Task: estimate the r²SCAN result for Ag8Cu in C2/m (+4.5% biaxial strain in the (100) plane).
Answer: density of states within about 0.2 eV of the Fermi level 0.260 states/eV per atom, energy relative to the unstrained cell 30.07 meV/atom and mean in-plane stress, positive in tension 5.913 GPa